Formula & Space group & Method & Result \\
\hline
monoclinic La2YCuO6 & P2/m, #10 & r²SCAN & volume of the conventional unit cell 141.4 Å³; number of formula units Z 1; volume per atom 14.14 Å³ \\
hexagonal Co3Si & P63/mmc, #194 & GGA-PBEsol & volume of the unit cell 80.82 Å³; number of atoms in the cell 8 \\